Computed values

With DFT-r2SCAN, we obtain for orthorhombic DyAuAl (Pnma, No. 62) a lowest principal value of ρ<sub>e</sub>-ph at 300 K from the r2SCAN functional of 27.50 μΩ cm, a r2SCAN electrical resistivity anisotropy ratio (max/min) of 2.59, a resistivity due to phonon scattering at 77 K, calculated with Ziman's formula of 8.27 μΩ cm, a phonon-limited temperature coefficient of resistivity α (r2SCAN, 300 K) of 0.354 % per K, an electron transport lifetime τ<sub>tr</sub> at 300 K (Drude model, r2SCAN) of 8.7 fs and a ħω_p (r²SCAN) of 3.57 eV.